Q: What does HSE06 + SOC give for p-type conduction in Al<sub>2</sub>Cu<sub>2</sub>TeSe<sub>3</sub> (C2, no. 5)?
A: The Seebeck coefficient at 900 K (doping 1e+18 per cm³) is 711 μV/K, the Seebeck coefficient at 900 K (doping 1e+19 per cm³) is 514 μV/K, the Seebeck coefficient at 900 K (doping 1e+20 per cm³) is 322 μV/K and the Seebeck coefficient at 900 K (doping 1e+21 per cm³) is 159 μV/K.

Task: estimate the r2SCAN+rVV10 result for TiCs<sub>6</sub>S<sub>4</sub> (P6<sub>3</sub>mc, no. 186).
Answer: nearest neighbours (Ti–S) 2.38 Å and nearest neighbours (Cs–S) 3.48 Å

Task: estimate the PET-MAD-S 1.6+D3(BJ) (machine-learned potential) result for Sn<sub>2</sub>TiZrS<sub>2</sub>Se<sub>6</sub> (Cm, no. 8).
Answer: volume 24 Å³/atom

Task: estimate the r2SCAN result for Al<sub>2</sub>CuRh<sub>2</sub>MnTi<sub>2</sub> (P-4m2, no. 115).
Answer: mean Bader basin volume (Ti) 9.3 Å³, mean Bader basin volume (Mn) 15.0 Å³, mean Bader basin volume (Rh) 22.6 Å³, mean Bader basin volume (Cu) 15.2 Å³ and mean Bader basin volume (Al) 6.9 Å³